DFT results

At the r²SCAN level, CoNiSeS3 in P21, no. 4 shows a cell volume (Z = 2) of 185.4 Å³ and a volume per atom of 15.45 Å³. At the SevenNet-l3i5 (machine-learned potential) level, NbAlBa2O6 in Fm-3m, no. 225 shows a cell volume of 526.0 Å³, a number of formula units Z of 4 and a volume per atom of 13.15 Å³. According to PBE+D3(BJ), 2H epsilon-GaSe has a cell volume (Z = 4) of 195.4 Å³. According to GGA-PBE, wurtzite ZnO in P63mc, no. 186 has a cell volume of 49.87 Å³ and a number of formula units Z of 2. According to GAM, Ta7Hf in P4/mmm, no. 123 has a cell volume (8 atoms) of 150.5 Å³ and a volume per atom of 18.82 Å³. At the DFT-LDA level, ordered Cs2PbSn0.5Ge0.5I6 in Pm, no. 6 shows a cell volume of 800.2 Å³, a number of atoms in the cell of 20 and a volume per atom of 40.01 Å³. At the PET-OMat-S (machine-learned potential) level, Mg4Se3Te in R3m shows a cell volume (hexagonal axes) of 689.9 Å³ and a number of formula units Z of 3. At the GGA-PBEsol level, L21 SnCuRh2 shows a cell volume (Z = 4) of 230.0 Å³. At the SevenNet-l3i5+D3(BJ) (machine-learned potential) level, KN3 in P4/mmm shows a cell volume of 68.87 Å³ and a number of atoms in the cell of 4. At the r²SCAN level, Li5SbO5 in C2/m shows a cell volume (22 atoms) of 212.0 Å³. At the r2SCAN+D3(BJ) level, zinc-blende ZnS in F-43m, no. 216 shows a cell volume of 154.1 Å³, a number of formula units Z of 4 and a volume per atom of 19.27 Å³. At the DFT-LDA level, SnAlLa in P-6m2, no. 187 shows a cell volume (3 atoms) of 75.46 Å³. At the PET-OMat-S (machine-learned potential) level, Co2La4SiGe3 in Cm, no. 8 shows a cell volume of 461.6 Å³ and a number of formula units Z of 2. According to GGA-PBEsol, LuCd4O10B3 in Cm, no. 8 has a cell volume of 419.4 Å³, a number of atoms in the cell of 36 and a volume per atom of 11.65 Å³. At the GGA-PBEsol level, TiZrGeSi3 in C222 shows a cell volume (24 atoms) of 370.9 Å³. At the r²SCAN level, TlGeGaF6 in P3 shows a cell volume of 150.6 Å³, a number of formula units Z of 1 and a volume per atom of 16.73 Å³. At the r2SCAN+rVV10 level, Bi3YLa2 in I4/mmm, no. 139 shows a cell volume (Z = 2) of 416.4 Å³ and a volume per atom of 34.70 Å³. At the GGA-PBEsol level, Zn3VNb2Ti6 in Cmmm, no. 65 shows a cell volume of 374.1 Å³, a number of formula units Z of 2 and a volume per atom of 15.59 Å³. At the PBE+D3(BJ) level, ScVSe2Te2 in P-6m2 shows a cell volume (Z = 1) of 138.4 Å³. According to vdW-DF-cx, ordered ZnS0.6Se0.2Te0.2 in C2221, no. 20 has a cell volume (40 atoms) of 891.3 Å³. According to GGA-PBE, Ni2CoSi6 in P-3m1, no. 164 has a cell volume (9 atoms) of 117.9 Å³ and a volume per atom of 13.10 Å³. At the HSE level, InZn3LaBa in P3m1, no. 156 shows a cell volume of 167.4 Å³, a number of formula units Z of 1 and a volume per atom of 27.91 Å³. According to r²SCAN, AlCo4Sc3 in R-3m, no. 166 has a cell volume (hexagonal axes) of 342.0 Å³ and a number of formula units Z of 3. At the rev-vdW-DF2 level, SnCrMoSe6 in P3m1 shows a cell volume of 197.6 Å³ and a number of atoms in the cell of 9.